Formula	Symmetry	Theory	Net magnetic moment [μB per formula unit]
Fe$_{10}$Co$_2$P$_5$	C2/m, no. 12	r2SCAN meta-GGA	0.00
Pd$_5$Si$_2$	C2/c, no. 15	r2SCAN meta-GGA	0.00